Calculated properties

monoclinic silver indium antimonide AgIn₂Sb (Cm) by PET-OMAD-S (machine-learned potential) => conventional cell volume 188.6 Å³, number of formula units Z 2
triclinic silver vanadium technetium fluoride Ag₈V₇TcF₄₈ (P1̄) by r²SCAN => unit-cell volume (64 atoms) 896.0 Å³
trigonal ClNOY₂ (P3m1) by r2SCAN+D4 => unit-cell volume 87.50 Å³, number of atoms in the cell 5
hexagonal intermetallic SrZn₅ (P6/mmm) by optB88-vdW => unit cell volume (6 atoms) 109.3 Å³, volume per atom 18.21 Å³